Simulation summary

According to r2SCAN with HSE06 band edges, a molybdenum vacancy in holmium molybdenum boride (HoMoB4) [Pbam, No. 55] (under the most favorable growth conditions for the defect) (remark: further charges may be stable) has an E_form (E_F at midgap) of 3.49 eV.
According to r2SCAN+rVV10 with HSE06 band edges, a hydrogen interstitial defect in pyrite-type magnesium ditelluride (under the most favorable growth conditions for the defect) has an E_form (E_F at midgap) of 1.88 eV.
At the r2SCAN with HSE06 band edges level, a sulfur vacancy in cadmium zinc sulfide (Cd2ZnS3) [Imm2, No. 44] (2b site (0, 0.5, 0.72), under growth conditions most favorable to the defect) (remark: further charges may be stable) shows an E_form (E_F at midgap) of 1.20 eV.
At the r2SCAN with HSE06 band edges level, Be on B's site in Ra2B5O9I [Pnn2] (site 4c at 0.18 0.3 0.5, in the growth that favours it most) (remark: further charges may be stable) shows an E_form (E_F at midgap) of 0.83 eV.